formula & space group & method & result \\
\hline
monoclinic Ag2CuSr6 & C2/m, No. 12 & r2SCAN & Sr 4d PDOS at E_F (states/eV/Sr atom) 0.66; Cu 3d PDOS at E_F (states/eV/Cu atom) 0.030; Ag 4d PDOS at E_F (states/eV/Ag atom) 0.021 \\
orthorhombic NiS3U & Pnma, No. 62 & r2SCAN & Ni 3d PDOS at E_F (states/eV/Ni atom) 0.12; U 6d PDOS at E_F (states/eV/U atom) 0.017; U 5f PDOS at E_F (states/eV/U atom) 0.085; S 3p PDOS at E_F (states/eV/S atom) 0.028 \\
SrCuAgAs2 & P4/nmm & r2SCAN & Sr 4d PDOS at E_F (states/eV/Sr atom) 0.13; Cu 3d PDOS at E_F (states/eV/Cu atom) 0.18; Ag 4d PDOS at E_F (states/eV/Ag atom) 0.078; As 4s PDOS at E_F (states/eV/As atom) 0.026; As 4p PDOS at E_F (states/eV/As atom) 0.42 \\
monoclinic Ir2Mg3Sr4 & C2/m, No. 12 & r2SCAN & Sr 4d PDOS at E_F (states/eV/Sr atom) 0.60; Ir 5d PDOS at E_F (states/eV/Ir atom) 0.34 \\
rhombohedral La6PdRh2Ru & R3, No. 146 & r2SCAN & La 5d PDOS at E_F (states/eV/La atom) 0.55; La 4f PDOS at E_F (states/eV/La atom) 0.056; Ru 4d PDOS at E_F (states/eV/Ru atom) 0.19; Rh 4d PDOS at E_F (states/eV/Rh atom) 0.13; Pd 4d PDOS at E_F (states/eV/Pd atom) 0.069 \\
hexagonal CGe3Ti5 & P63/mcm, No. 193 & r2SCAN & Ti 3d PDOS at E_F (states/eV/Ti atom) 1.00; Ge 4s PDOS at E_F (states/eV/Ge atom) 0.004; Ge 4p PDOS at E_F (states/eV/Ge atom) 0.11; C 2p PDOS at E_F (states/eV/C atom) 0.12 \\
monoclinic Ag4FSe & P21/m, No. 11 & r2SCAN & Ag 4d PDOS at E_F (states/eV/Ag atom) 0.085; Se 4p PDOS at E_F (states/eV/Se atom) 0.71; F 2p PDOS at E_F (states/eV/F atom) 0.043 \\
monoclinic Sb3SrTe6 & P21/m, No. 11 & r²SCAN+rVV10 & Sr 4d PDOS at E_F (states/eV/Sr atom) 0.12; Sb 5s PDOS at E_F (states/eV/Sb atom) 0.15; Sb 5p PDOS at E_F (states/eV/Sb atom) 0.063; Te 5s PDOS at E_F (states/eV/Te atom) 0.005; Te 5p PDOS at E_F (states/eV/Te atom) 0.46 \\
hexagonal Mo4SiZr9 & P63/mmc, No. 194 & r2SCAN & Zr 4d PDOS at E_F (states/eV/Zr atom) 0.66; Mo 4d PDOS at E_F (states/eV/Mo atom) 0.68; Si 3p PDOS at E_F (states/eV/Si atom) 0.32 \\
monoclinic Bi2La6Se3Te & C2/m, No. 12 & r²SCAN+rVV10 & La 5d PDOS at E_F (states/eV/La atom) 0.62; La 4f PDOS at E_F (states/eV/La atom) 0.14; Bi 6s PDOS at E_F (states/eV/Bi atom) 0.002; Bi 6p PDOS at E_F (states/eV/Bi atom) 0.11; Te 5s PDOS at E_F (states/eV/Te atom) 0.002; Te 5p PDOS at E_F (states/eV/Te atom) 0.055 \\
orthorhombic Ag5Pd6Zn & Cmmm, No. 65 & r2SCAN & Pd 4d PDOS at E_F (states/eV/Pd atom) 0.44; Ag 4d PDOS at E_F (states/eV/Ag atom) 0.068; Zn 3d PDOS at E_F (states/eV/Zn atom) 0.006 \\
CaGa2Al4 & Cmmm & r2SCAN & Ca 3d PDOS at E_F (states/eV/Ca atom) 0.28; Ga 4s PDOS at E_F (states/eV/Ga atom) 0.058; Ga 4p PDOS at E_F (states/eV/Ga atom) 0.36; Al 3p PDOS at E_F (states/eV/Al atom) 0.22 \\
tetragonal GePt9Sn2 & P4/mmm, No. 123 & r2SCAN & Pt 5d PDOS at E_F (states/eV/Pt atom) 0.39; Sn 5s PDOS at E_F (states/eV/Sn atom) 0.001; Sn 5p PDOS at E_F (states/eV/Sn atom) 0.070; Ge 4s PDOS at E_F (states/eV/Ge atom) 0.001; Ge 4p PDOS at E_F (states/eV/Ge atom) 0.085 \\
orthorhombic B7CoNb3 & Cmcm, No. 63 & r2SCAN & Nb 4d PDOS at E_F (states/eV/Nb atom) 0.67; Co 3d PDOS at E_F (states/eV/Co atom) 1.00; B 2p PDOS at E_F (states/eV/B atom) 0.13 \\
tetragonal Fe2GaNb & P4/mmm, No. 123 & r2SCAN & Fe 3d PDOS at E_F (states/eV/Fe atom) 0.35; Nb 4d PDOS at E_F (states/eV/Nb atom) 0.37; Ga 4s PDOS at E_F (states/eV/Ga atom) 0.009; Ga 4p PDOS at E_F (states/eV/Ga atom) 0.079 \\
monoclinic RuYZn2 & P21/m, No. 11 & r2SCAN & Y 4d PDOS at E_F (states/eV/Y atom) 0.60; Ru 4d PDOS at E_F (states/eV/Ru atom) 0.89; Zn 3d PDOS at E_F (states/eV/Zn atom) 0.015 \\